According to PBEsol, Na2SrI4 [C2/m] has a volume of the conventional unit cell (14 atoms) of 548.5 Å³ and a volume per atom of 39.18 Å³.
At the PBEsol level, K<sub>2</sub>PtS<sub>2</sub> (potassium platinum sulfide) [Cmc2<sub>1</sub>] shows a unit cell volume of 486.8 Å³, a number of formula units Z of 4 and a volume per atom of 24.34 Å³.
According to PBEsol, LaSn<sub>2</sub>Ge<sub>2</sub> (lanthanum tin germanide) [P-3m1] has a cell volume (5 atoms) of 129.5 Å³.
At the MACE-MPA-0 (machine-learned potential) level, hexagonal GaN shows a cell volume (Z = 2) of 46.70 Å³.
According to LDA, Ca2TeSe [P4/mmm] has a cell volume of 109.4 Å³ and a number of formula units Z of 1.
According to r2SCAN, Ag<sub>2</sub>CuVTe<sub>4</sub> (silver copper vanadium telluride) [P-42m] has a unit cell volume (8 atoms) of 242.0 Å³.
According to SevenNet-0 (machine-learned potential), LaYFe<sub>2</sub>O<sub>6</sub> (lanthanum yttrium iron oxide) [P4/mmm] has a conventional cell volume (10 atoms) of 120.7 Å³.
At the PBE level, Sr<sub>2</sub>SiCO<sub>6</sub> [R32] shows a volume of the conventional unit cell (hexagonal axes, 30 atoms) of 475.3 Å³.
At the LDA level, UNTe [P4/nmm] (remark: doubtful: it relaxed to a cell whose proportions differ from the given one's by over 8%) shows a unit cell volume (6 atoms) of 109.2 Å³.
At the AM05 level, La3YO8 [Cm] shows a volume of the unit cell (Z = 2) of 348.2 Å³.
According to PBEsol, MoLi<sub>2</sub>OF<sub>5</sub> [Cm] has a conventional cell volume (18 atoms) of 191.6 Å³.
At the r2SCAN level, CoZnB (cobalt zinc boride) [Cmcm] shows a unit cell volume of 117.5 Å³, a number of formula units Z of 4 and a volume per atom of 9.790 Å³.
According to r2SCAN, In<sub>2</sub>Na<sub>2</sub>TeSe<sub>3</sub> [C2] has a unit cell volume (16 atoms) of 514.1 Å³.
At the PET-MAD-S 1.6 (machine-learned potential) level, KAg<sub>3</sub>Se<sub>2</sub> (potassium silver selenide) [P-3m1] shows a unit cell volume of 178.0 Å³, a number of formula units Z of 1 and a volume per atom of 29.66 Å³.
According to r2SCAN, CaZnNp<sub>2</sub>O<sub>8</sub> (calcium zinc neptunium oxide) [Cmmm] has a cell volume (Z = 2) of 321.6 Å³.
According to PET-MAD-S 1.6 (machine-learned potential), Sn2STe [Cm] has a unit cell volume of 234.3 Å³ and a number of formula units Z of 2.
According to SevenNet-l3i5 (machine-learned potential), Si<sub>4</sub>SSe<sub>7</sub> [C2] has a cell volume of 647.4 Å³ and a number of formula units Z of 2.
At the HSE06 level, HfV3 [P4/nmm] shows a volume of the conventional unit cell of 123.5 Å³, a number of formula units Z of 2 and a volume per atom of 15.44 Å³.
According to mBEEF, Hg<sub>2</sub>ZnSSe<sub>2</sub> [Cmc2<sub>1</sub>] has a volume of the conventional unit cell (24 atoms) of 624.6 Å³.
According to HSEsol, Cs20As4PoS15F8 [Cm] has a cell volume (Z = 2) of 3424 Å³.
At the SevenNet-0 (machine-learned potential) level, CaLa<sub>2</sub>Ga<sub>3</sub> intermetallic [P4/mmm] shows a conventional cell volume of 157.8 Å³, a number of formula units Z of 1 and a volume per atom of 26.29 Å³.
At the PBEsol level, Sr<sub>2</sub>PtSe (strontium platinum selenide) [P4/mmm] shows a unit cell volume (4 atoms) of 114.7 Å³ and a volume per atom of 28.67 Å³.
According to r2SCAN, CaAuInGa intermetallic [C2/m] has a volume of the unit cell of 345.3 Å³ and a number of formula units Z of 4.
According to PET-OMAD-S (machine-learned potential), Sn3GeSi2N8 [Pm] has a volume of the conventional unit cell of 190.9 Å³ and a number of atoms in the cell of 14.